ScWC2 (R-3m); G0W0 from r2SCAN; G0W0 electron lifetime at 2 eV 7.5 fs; electron IMFP at 2 eV (G0W0) 2.6 nm; electron IMFP at 5 eV (G0W0) 1.3 nm; τh at 2 eV (G₀W₀) 9.4 fs; G0W0 hole inelastic mean free path at 2 eV 5.2 nm
HfTiN (Cmmm, orthorhombic); G0W0 from r2SCAN; G0W0 electron lifetime at 2 eV 4.7 fs; electron IMFP at 2 eV (G0W0) 1.4 nm; electron IMFP at 5 eV (G0W0) 0.3 nm; τh at 2 eV (G₀W₀) 4.0 fs; G0W0 hole inelastic mean free path at 2 eV 1.0 nm